Formula & Space group & Case & Method & Result \\
\hline
Cu$_3$MgFe$_2$O$_8$ & R-3m & - & r2SCAN+U & rms displacement along one axis at 298 K (Cu) 0.065 Å; rms displacement along one axis at 298 K (Mg) 0.072 Å; rms displacement along one axis at 298 K (Fe) 0.067 Å; rms displacement along one axis at 298 K (O) 0.080 Å \\
monoclinic Li₂PbNpSe₄ & P2/m, #10 & - & DFT (r2SCAN) & electron mass (along b) 3.8 m_e \\
YCuSnSe$_2$S & Cmcm & electrons in the conduction band & HSE06 + spin-orbit coupling & Seebeck coefficient at 600 K (doping 1e+18 per cm³) -706 μV/K; Seebeck coefficient at 600 K (doping 1e+19 per cm³) -508 μV/K; Seebeck coefficient at 600 K (doping 1e+20 per cm³) -311 μV/K; Seebeck coefficient at 600 K (doping 1e+21 per cm³) -125 μV/K \\
Ga$_8$SbAs$_7$ & F-43m & As_Sb–Sb_As double antisite, charge: 0 & DFT (r2SCAN) & energy to exchange two nearby atoms -0.23 eV \\